Simulation summary

formula  symmetry  theory  result
PbThOSe2  P4/nmm  r2SCAN+rVV10  unit cell volume 225.9 Å³; number of formula units Z 2
Ga4Al6P2Sb3As5  C2, no. 5  HSE06 hybrid DFT  unit cell volume (40 atoms) 962.7 Å³
B1 zirconium nitride  -  DFT (PBE)  unit cell volume 98.11 Å³; number of formula units Z 4; volume per atom 12.26 Å³
MnIr2Te6  C2/m  r2SCAN meta-GGA  unit cell volume 452.9 Å³; number of formula units Z 2